DFT results

Task: estimate the DFT (PBE) result for ZnCr2O4 (I41/amd).
Answer: volume of the unit cell 295.7 Å³ and number of atoms in the cell 28

Task: estimate the r2SCAN meta-GGA result for rubidium aluminate (I-42d, #122).
Answer: volume of the unit cell (16 atoms) 247.7 Å³

Task: estimate the r2SCAN+rVV10 result for Ba2TaMnO6 (Fm-3m, #225) (remark: not the ground state).
Answer: volume of the unit cell 526.3 Å³ and number of formula units Z 4

Task: estimate the MACE-MPA-0 (machine-learned potential) result for Pt2HgCoO4 (P2/m).
Answer: volume of the unit cell 102.5 Å³ and number of atoms in the cell 8